Computed values

- SiTiV [P4/nmm, No. 129]: DFT-PBEsol (remark: without LO-TO splitting) highest optical phonon frequency at Γ 439 1/cm
- A15 V3Au [Pm-3n]: PET-OMat-S (machine-learned potential) arithmetic mean of the Voigt and Reuss shear moduli 57.48 GPa, Hill-averaged Young's modulus 155.6 GPa, elastic tensor component C11 327.8 GPa, elastic tensor component C12 101.1 GPa, elastic tensor component C44 35.15 GPa, Poisson's ratio (Hill) 0.353
- AgH₂I₄Rb [I222, No. 23]: DFT-HSE06 softest optical mode frequency at q = 0 (negative if unstable) -40.70 1/cm
- FeGa3 [P42/mnm]: DFT-r2SCAN electron effective mass in the ab plane 1.7 m0, m_e* along c 0.99 m0
- GePd₆Sb [P4/mmm, No. 123], 121Sb Mössbauer spectrum: DFT-r2SCAN Sb isomer shift relative to InSb 0.33 mm/s, quadrupole coupling eQV_zz at the Sb site -1.50 mm/s, EFG V_zz (Sb) 3.42 ×10²¹ V/m², electric field gradient asymmetry η at the antimony nucleus 0.00
- Ti2Cd2N [P-3m1]: DFT-r2SCAN atomic volume 15 A^3/atom
- N₃ScY₂ [P-3m1, No. 164], Mg-for-Sc substitution (Mg_Sc): DFT-HSE06 acceptor level (0/-) above E_v 0.00 eV, acceptor level (0/-) below E_c 0.99 eV
- alpha-elemental thallium: DFT-r2SCAN Bader volume averaged over Tl sites 30.1 Å³
- PrGa3(BO3)4 [R32]: DFT-r2SCAN ab-plane hole mass 4.0 m0, effective hole mass along the crystallographic c axis 16 m0
- film of hexagonal MnBi(10-11) on tetragonal Ba₂ZnN₂(101): r2SCAN+rVV10 with HSE06 band edges (remark: this method failed a lab check: a barrier's change between two metals on one substrate) Schottky barrier height for electrons -0.00638 eV, Schottky barrier height for holes 1.19 eV
- CrSb₅U₃ [P6₃/mcm, No. 193]: DFT-r2SCAN mean Bader charge on uranium atoms 1.40 e, mean Bader charge on chromium atoms 0.74 e, mean Bader charge on antimony atoms -0.99 e
- Cr₆Ir₅Ni [Immm, No. 71]: DFT-r2SCAN Fermi-level density of states g(E_F) in the presence of SOC 1.15 per eV per atom, atomisation energy per atom including spin-orbit effects 4.99 eV/atom
- Ga₃N₃Ti₄Y₂ [C2/c, No. 15]: DFT-r2SCAN product of resistivity and electron mean free path along the least favourable axis 46.5 ×10⁻¹⁶ Ω m²
- Ga₄Ni₃Y₂Zn [P-4m2, No. 115]: DFT-r2SCAN EFG V_zz (Y) 4.21 ×10²¹ V/m², electric field gradient asymmetry η at the yttrium nucleus 0.22, EFG V_zz (Zn) -0.13 ×10²¹ V/m², electric field gradient asymmetry η at the zinc nucleus 0.00, magnitude of e²qQ/h at the Zn site 0.381 MHz, highest-frequency Zn NQR line 0.114 MHz
- Ac₂HLiS₃ [Immm, No. 71]: DFT-r2SCAN number of 6d electrons per actinium atom in filled states 1.8, number of 5f electrons per actinium atom in filled states 0.5, actinium 5f band centre (filled states only, valence band top at zero) -2.73 eV, number of 1s electrons per hydrogen atom in filled states 1.3, hydrogen 1s band centre (filled states only, valence band top at zero) -1.87 eV, number of 3p electrons per sulfur atom in filled states 4.7
- BrCl₂Rb [R-3m, No. 166]: r2SCAN+rVV10 ab-plane hole mass 3.1 m0, effective hole mass along the crystallographic c axis 1.3 m0
- BaC2 [Cmce]: DFT-r2SCAN atomic volume 23 A^3/atom
- InScY₁₄ (100) [P4/mmm, No. 123], terminated by 4 Y over Y₃Sc: DFT-r2SCAN E_vac − E_F 3.0 eV
- Ag₆F₁₂Ge [R-3, No. 148]: DFT-HSE06 calculated bandgap E_g for a single spin orientation 3.61 eV
- AmAs₂Li₄ [R-3m, No. 166]: DFT-r2SCAN Am-site μ_spin magnitude (incl. SOC) 6.37 μB, total spin moment (SOC included) 6.86 μB per formula unit
- AuCaSb [P6₃/mmc, No. 194]: r2SCAN with spin–orbit coupling (remark: The undoped crystal's own electrons and holes change the coefficient by 10 μV/K or more up to 10²⁰ per cm³ at 300 K, up to 10²⁰ at 600 K and up to 10²⁰ at 900 K, and the second set's often at heavier doping and lower temperature too. Those values, of which some even have their sign reversed, hang on the overlap, and on giving electrons and holes the same relaxation time. r2SCAN can close a real gap) σ_a/τ (undoped, 300 K) 34 ×10¹⁸ per Ω m s, σ_a/τ (undoped, 600 K) 41 ×10¹⁸ per Ω m s, σ_a/τ (undoped, 900 K) 48 ×10¹⁸ per Ω m s, intrinsic c-axis conductivity normalised by the relaxation time τ at 300 K 3.2 ×10¹⁸ per Ω m s, intrinsic c-axis conductivity normalised by the relaxation time τ at 600 K 4.0 ×10¹⁸ per Ω m s, intrinsic c-axis conductivity normalised by the relaxation time τ at 900 K 5.4 ×10¹⁸ per Ω m s
- Cl₂CuO₁₂Te₄Zn₄ [P-1, No. 2]: r2SCAN+U on-site magnetic moment m_Cu 0.70 μB
- AuBiLa [P6₃/mmc, No. 194]: r2SCAN+rVV10 stiffness coefficient c11 119 GPa, stiffness coefficient c12 69.6 GPa, stiffness coefficient c13 40.9 GPa, stiffness coefficient c33 81.5 GPa, stiffness coefficient c44 42.5 GPa
- Al₆Ge₅ [R-3c, No. 167]: r2SCAN with spin–orbit coupling (remark: The undoped crystal's own electrons and holes change the coefficient by 10 μV/K or more up to 10¹⁸ per cm³ at 600 K and up to 10¹⁹ at 900 K, and the second set's often at heavier doping and lower temperature too. Those values, of which some even have their sign reversed, hang on the gap, and on giving electrons and holes the same relaxation time. r2SCAN usually makes a gap too narrow. HSE06 gives these bands a gap of 0.78 eV) intrinsic carrier density at 300 K 1.2e+14 per cm³, intrinsic carrier density at 600 K 1.9e+17 per cm³, intrinsic carrier density at 900 K 3.2e+18 per cm³